Task: estimate the HSE06 hybrid DFT result for F_O–V_Zr in m-zirconium oxide (remark: F_O–v_Zr can rearrange into a lower defect).
Answer: metastable (-/2-) double acceptor level above the valence band 1.96 eV, metastable (-/2-) double acceptor level below the conduction band 3.25 eV, metastable (2-/3-) triple acceptor level above the valence band 1.60 eV and metastable (2-/3-) triple acceptor level below the conduction band 3.61 eV